{"compound": "In₂CuAg", "space_group": "P6̄m2", "method": "PET-OMat-S (machine-learned potential)", "volume of the conventional unit cell (Z = 1) [Å³]": 79.08}
{"compound": "TlKCl₄", "space_group": "I4̄", "method": "r2SCAN+rVV10", "volume of the conventional unit cell [Å³]": 357.0, "number of atoms in the cell": 12}
{"compound": "Ga₄Y₅", "space_group": "C2/m", "method": "MACE-MPA-0 (machine-learned potential)", "volume of the conventional unit cell (18 atoms) [Å³]": 448.8}
{"compound": "NiPdGe₂", "space_group": "Pmn2₁", "method": "MACE-MPA-0 (machine-learned potential)", "volume of the conventional unit cell (Z = 2) [Å³]": 121.2, "volume per atom [Å³]": 15.16}
{"compound": "rock-salt tungsten carbide", "method": "SCAN", "volume of the conventional unit cell [Å³]": 82.11, "number of atoms in the cell": 8}
{"compound": "NbTaSSe₃", "space_group": "P3m1", "method": "PBE+D3(BJ)", "volume of the conventional unit cell (12 atoms) [Å³]": 242.4, "volume per atom [Å³]": 20.20}
{"compound": "Sr3La2Al2O8(O2)", "space_group": "I4/mmm", "method": "r²SCAN", "volume of the conventional unit cell (Z = 2) [Å³]": 446.1}
{"compound": "Mo₂W₃Ta", "space_group": "P4/mmm", "method": "r²SCAN", "volume of the conventional unit cell [Å³]": 96.68, "number of atoms in the cell": 6}
{"compound": "Ru₃Nb₂Mg", "space_group": "P4/mmm", "method": "PBEsol", "volume of the conventional unit cell [Å³]": 92.18, "number of formula units Z": 1}
{"compound": "rock-salt magnesium selenide", "space_group": "Fm3̄m", "method": "HSE12", "volume of the conventional unit cell [Å³]": 162.8, "number of atoms in the cell": 8}
{"compound": "Zn₄CaS₅", "space_group": "I4̄m2", "method": "PET-OMAD-S (machine-learned potential)", "volume of the conventional unit cell [Å³]": 421.1, "number of formula units Z": 2}
{"compound": "NbLuMg₂O₆", "space_group": "R3", "method": "r²SCAN", "volume of the conventional unit cell (hexagonal axes) [Å³]": 342.6, "number of atoms in the cell": 30}